| compound | space group | method | mean Sc-site bond distance (CN = 6) [Å] |
|---|---|---|---|
| monoclinic ordered Sc₂S₂Te₀.₅Se₀.₅ | #12 | DFT-HSE06 | 2.645 |